Calculated properties

cubic AcAlO₃ (Pm3̄m) / HSE06 / volume of the unit cell 57.05 Å³ / number of formula units Z 1